First-principles data

With r2SCAN on a learned potential's paths, we obtain for oxygen vacancy migration in orthorhombic strontium tin oxide [Imma, orthorhombic] (ion charge: -2, path: the easiest) an activation energy for migration of 0.68 eV.

With r2SCAN+rVV10, we obtain for rhombohedral BiScTe3 [R3m, rhombohedral] (300 K) a lattice contribution to the thermal conductivity along a within one grain of size 100 nm of 2.1 W/(m·K), a single-grain lattice thermal conductivity κ_l (b axis, 100 nm grain) of 2.1 W/(m·K) and a single-grain lattice thermal conductivity κ_l (c axis, 100 nm grain) of 0.40 W/(m·K).